* CuTi2W (Fm-3m): DFT (r2SCAN) resistivity at 300 K 17 μΩ cm
* DyInPd (P-62m): DFT (r2SCAN) resistivity at 300 K 55 μΩ cm
* Cu3Si (Pmmn): DFT (r2SCAN) resistivity at 300 K 6 μΩ cm [lab value: Cu3Si (phase not stated): resistivity 53 μΩ cm (film, 293 K)]
* BaGe2IrRu (I-4m2): PBEsol + spin-orbit coupling resistivity at 300 K 23 μΩ cm
* Cu4GaLa (Cmmm): DFT-PBEsol resistivity at 300 K 20 μΩ cm
* BaPtP (P213): PBEsol + spin-orbit coupling resistivity at 300 K 160 μΩ cm
* Sr3MnN3 (P63/m): DFT-PBEsol resistivity at 300 K 190 μΩ cm
* NiRu2Sc3 (P4/mmm): DFT-PBEsol resistivity at 300 K 7 μΩ cm
* HfLaP2 (R-3m): DFT (r2SCAN) resistivity at 300 K 19 μΩ cm
* GaLaMgZn2 (I-4m2): DFT-PBEsol resistivity at 300 K 29 μΩ cm
* AsB3N2 (P3m1): DFT-PBEsol resistivity at 300 K 17 μΩ cm
* CsCl-type HgLu (Pm-3m): PBEsol + spin-orbit coupling resistivity at 300 K 28 μΩ cm
* Cu2GaIn3 (P-4m2): DFT-PBEsol resistivity at 300 K 6 μΩ cm